hybrid DFT (HSE06) run on trigonal potassium silver cobalt bromide K3AgCo2Br8 (P-3m1) finished: calculated band gap = 3.46 eV